Computed values

* rhombohedral NiAuSe2 (R-3m): r2SCAN meta-GGA field gradient Vzz (Ni) 2.42 ×10²¹ V/m², field gradient's asymmetry (Ni) 0.00, quadrupole coupling size (Ni) 9.50 MHz, highest NQR line (Ni) 4.75 MHz, field gradient Vzz (Se) 2.87 ×10²¹ V/m², field gradient's asymmetry (Se) 0.00
* cubic Pt7Sn (Fm-3m): LDA (VWN) theoretical band gap 0.00 eV
* orthorhombic BaCaCdSb2 (Cmc21): r2SCAN+rVV10 shear modulus 25.2 GPa, Young's modulus 62.3 GPa, Poisson ratio 0.24, density 5.40 g/cm³, hydrostatic bulk modulus 38.3 GPa, universal anisotropy index 0.46
* triclinic Na2GeOsO6 (P1): r2SCAN meta-GGA energy above hull 32 meV/atom, cohesive energy 4.72 eV/atom, density 5.64 g/cm³, formation energy with spin-orbit coupling -1.604 eV/atom